With r²SCAN, we obtain for Pa4N5Te3 (I4/mmm) a volume of the unit cell of 971.0 Å³, a number of formula units Z of 4 and a volume per atom of 20.23 Å³.
Calculations on hexagonal Ce3Al with vdW-DF2 yield a unit-cell volume of 237.4 Å³, a number of atoms in the cell of 8 and a volume per atom of 29.68 Å³.
Calculations on C2ClNO (P-1) with PET-OMAD-S+D3(BJ) (machine-learned potential) yield a conventional cell volume (10 atoms) of 171.1 Å³.
Calculations on Pb2Zr2Se3Te3 (Amm2) with GGA-PBE yield a volume of the unit cell (20 atoms) of 710.5 Å³ and a volume per atom of 35.53 Å³.
With LDA, we obtain for Sc2Ti4C3 (C2/m) a volume of the unit cell of 247.1 Å³ and a number of formula units Z of 2.
With SevenNet-0 (machine-learned potential), we obtain for HfGe2BiO8 (I-4m2) a unit cell volume of 307.8 Å³, a number of formula units Z of 2 and a volume per atom of 12.82 Å³.
With r2SCAN+U, we obtain for NaLa2NiO6 (R-3) a unit cell volume (hexagonal axes) of 364.8 Å³ and a number of atoms in the cell of 30.
With r²SCAN, we obtain for NbMoSi2 (Imm2) a unit cell volume (8 atoms) of 128.0 Å³.
Calculations on Na2TaNbO6 (R3) with r2SCAN+rVV10 yield a volume of the unit cell (hexagonal axes, 30 atoms) of 378.3 Å³.
Calculations on Sc2Hf2Os2Cu (I4mm) with r²SCAN yield a cell volume V (Z = 2) of 252.3 Å³.
With r²SCAN, we obtain for SrFeGe2 (P21/m) a conventional cell volume (Z = 2) of 168.0 Å³ and a volume per atom of 21.00 Å³.
Calculations on CoGe3 (P42/mnm) with PET-OMat-S (machine-learned potential) yield a volume of the conventional unit cell of 276.5 Å³ and a number of formula units Z of 4.
With BEEF-vdW, we obtain for RbAg3Al2 (Cmcm) a conventional cell volume (24 atoms) of 585.1 Å³.
Calculations on KCu2TaS4 (Ama2) with r²SCAN yield a unit cell volume (32 atoms) of 758.1 Å³.
Calculations on TlGaF6 (R-3) with HSE yield a unit cell volume (hexagonal axes) of 343.5 Å³ and a number of formula units Z of 3.
Calculations on S2O3F4 (P1) with r2SCAN+D4 yield a cell volume of 264.8 Å³ and a number of atoms in the cell of 18.